DFT results

r2SCAN + spin-orbit coupling run on monoclinic RbMgVCl6 (No. 5) finished: spin magnetisation = 0.09 T
HSE06 hybrid DFT run on Li2AgNiCl6 (P1) finished: computed band gap = 1.3 eV